With r²SCAN, we obtain for Ba2CuZn6Al (R-3m) a small-sphere absorption in water over the 400–700 nm range of 18 μm²/μm³ and a small-sphere absorption in water over the 700–1350 nm range of 4.6 μm²/μm³.
With r²SCAN, we obtain for Ca8Rh2Sn (C2/m) a spectral extent of optical hyperbolicity of 0.00 eV and an interband ε_2 averaged over 800–2500 nm of 25.
Calculations on NpAc₂Rb₃S₆ (C2/m) with HSE yield a theoretical VBM–CBM gap of 2.33 eV.
Calculations on CoYBN (P4/nmm) with r²SCAN yield a L* of 69, an a* of 3, a b* value of 0.00 and a chroma in the CIE L*a*b* colour space of 3.